Computed values

Cu7Be6 (space group R-3m)
functional: DFT (r2SCAN)
shear elastic modulus: 77 GPa
modulus of elasticity in tension: 198 GPa

cubic InIrZrMg (space group F-43m), electron self-trapping
functional: DFT (r2SCAN)
remark: no self-trapped carrier was found
trapping energy E_trap: 0.00 eV

MnCl2·4H2O (space group P21/c)
functional: r²SCAN+U+rVV10
me* (DOS): 0.43 mₑ
CB effective density of states at 300 K: 7e+18 per cm³
splitting between the lowest CB and the next like-spin CB: 0.75 eV
density of states effective mass of holes: 23 mₑ
Nv at 300 K: 2.8e+21 per cm³
E(VB) − E(VB−1) in the spin channel of the valence-band maximum: 0.00 eV

trigonal Al2GaAs3 (space group P3m1), biaxially strained by +1.6% in the (11-20) plane
functional: PBEsol+D3
calculated Eg: 1.0 eV